Computed values

r2SCAN+SOC run on Zr₂P₂O (C2/m), -3% equibiaxial strain in (100), other strain components zero finished: near-Fermi-level density of states (DOS, window half-width ≈ 0.2 eV) = 0.145 states/eV per atom, energy difference ΔE with respect to the unstrained lattice = 29.73 meV/atom, mean biaxial stress (tension positive) = -9.026 GPa
DFT (LDA) run on MgCu₂Sn (P4/mmm) finished: near-Fermi-level density of states (DOS, window half-width ≈ 0.2 eV) = 0.293 states/eV per atom
DFT-PBEsol run on FeNiAl2 (P4/mmm) finished: near-Fermi-level density of states (DOS, window half-width ≈ 0.2 eV) = 0.573 states/eV per atom, average Fermi velocity = 3.114 10⁵ m/s, VRH shear modulus G = 110.2 GPa, Hill Young's modulus E_H = 275.6 GPa, C11 = 279.5 GPa, C12 = 148.6 GPa
mBEEF run on YV₂Al₄ (I4/mmm), in the YNb₂Al₄ lattice finished: near-Fermi-level density of states (DOS, window half-width ≈ 0.2 eV) = 0.582 states/eV per atom
rVV10 run on 1T-SiTe2 (P-3m1), +3% uniaxial strain along [11-20] finished: near-Fermi-level density of states (DOS, window half-width ≈ 0.2 eV) = 0.526 states/eV per atom, average Fermi velocity = 4.726 10⁵ m/s, energy difference ΔE with respect to the unstrained lattice = 2.735 meV/atom, uniaxial tensile stress (negative in compression) = 0.897 GPa
HISS run on Ba3LaAg4 (P4/mmm), (110) surface, 11.1 Å film (remark: doubtful) finished: near-Fermi-level density of states (DOS, window half-width ≈ 0.2 eV) = 0.841 states/eV per atom
DFT (r2SCAN) run on Ir₂Ni₄Sn₂C (P4/mmm) finished: near-Fermi-level density of states (DOS, window half-width ≈ 0.2 eV) = 0.613 states/eV per atom
r2SCAN+D3(BJ) run on VSnS₃Se (P3m1), in the VPtS₃Se lattice finished: near-Fermi-level density of states (DOS, window half-width ≈ 0.2 eV) = 0.246 states/eV per atom, spin polarization near E_F = 84.92 %, max. atomic spin moment m_s = 1.248 μB